According to r2SCAN+U, LaMnO3 (space group Pnma) (remark: has imaginary modes) has a most imaginary phonon frequency of -121 cm-1. At the r2SCAN+rVV10 level, BaHgSnS$_{4}$ (space group Ama2) (remark: has imaginary modes) shows a most imaginary phonon frequency of -13 cm-1, a highest phonon frequency of 394 cm-1 and a highest longitudinal phonon frequency at gamma of 394 cm-1. At the r²SCAN level, Y$_{2}$BiWO$_{8}$ (space group Cmmm) (remark: has imaginary modes) shows a most imaginary phonon frequency of -472 cm-1. According to r2SCAN+U+rVV10, VBr$_{2}$·2H$_{2}$O (space group C2/m) (remark: has imaginary modes) has a most imaginary phonon frequency of -33 cm-1, a highest phonon frequency of 3678 cm-1 and a highest longitudinal phonon frequency at gamma of 3678 cm-1. At the r²SCAN level, Al$_{2}$SnO$_{5}$ (space group Cmcm) (remark: has imaginary modes) shows a most imaginary phonon frequency of -29 cm-1, a highest phonon frequency of 917 cm-1 and a highest longitudinal phonon frequency at gamma of 917 cm-1. At the r²SCAN level, CuMg$_{14}$ZnO$_{16}$ (space group Pmmm) (remark: has imaginary modes) shows a most imaginary phonon frequency of -256 cm-1, a highest phonon frequency of 685 cm-1 and a highest longitudinal phonon frequency at gamma of 676 cm-1. According to r²SCAN, CuSnO(AsO$_{4}$) (space group C2/c) (remark: has imaginary modes) has a most imaginary phonon frequency of -86 cm-1. According to r²SCAN, MnBPO (space group Pmc2$_{1}$) (remark: has imaginary modes) has a most imaginary phonon frequency of -140 cm-1. According to r²SCAN, Sr$_{3}$Nb$_{2}$O$_{7}$ (space group I4/mmm) (remark: has imaginary modes) has a most imaginary phonon frequency of -58 cm-1. According to r2SCAN+rVV10, Bi$_{2}$Ge$_{2}$S$_{5}$ (space group P$\bar{3}$m1) (remark: has imaginary modes) has a most imaginary phonon frequency of -99 cm-1 and a highest phonon frequency of 281 cm-1. According to r²SCAN, Sn$_{2}$(PO$_{4}$)$_{2}$(SO$_{4}$) (space group Cc) (remark: has imaginary modes) has a most imaginary phonon frequency of -46 cm-1, a highest phonon frequency of 1286 cm-1 and a highest longitudinal phonon frequency at gamma of 1286 cm-1. In the lab, NpO2 (Fm-3m) shows a zone-centre LO phonon of 568 cm⁻¹ (1LO Raman band, Raman spectroscopy). According to r²SCAN, NpO$_{2}$ (space group Fm$\bar{3}$m) (remark: has imaginary modes) has a most imaginary phonon frequency of -277 cm-1, a highest phonon frequency of 583 cm-1 and a highest longitudinal phonon frequency at gamma of 553 cm-1. According to r²SCAN, La$_{2}$MgSnO$_{6}$ (space group R$\bar{3}$) (remark: has imaginary modes) has a most imaginary phonon frequency of -30 cm-1 and a highest phonon frequency of 686 cm-1. According to r2SCAN+rVV10, KPbScBr$_{6}$ (space group P$\bar{3}$1c) (remark: has imaginary modes) has a most imaginary phonon frequency of -21 cm-1, a highest phonon frequency of 268 cm-1 and a highest longitudinal phonon frequency at gamma of 268 cm-1. According to r2SCAN+rVV10, cubic CsSnBr$_{3}$ (remark: has imaginary modes) has a most imaginary phonon frequency of -23 cm-1, a highest phonon frequency of 175 cm-1 and a highest longitudinal phonon frequency at gamma of 162 cm-1. According to r²SCAN, SrTiRuO$_{6}$ (space group P2) (remark: has imaginary modes) has a most imaginary phonon frequency of -136 cm-1.